First-principles data

At the r2SCAN+SOC level, Zn₃Au₂CuPd₆ (space group Cmmm, #65) shows an average volume per atom of 15 Å3/atom.

According to r2SCAN, Ca2AlSi (space group P21/m) has a reflectance dip wavelength of 510 nm and a R_min at the reflectivity dip of 40 %.

At the PET-OMat-S (machine-learned potential) level, AlInN₂ (space group P3m1, #156) shows an average volume per atom of 13 Å3/atom.

According to r2SCAN+rVV10, MnSbSe₂Cl (space group C2/m, #12) has a spacing between the uppermost valence band and the next one of like spin of 0.03 eV.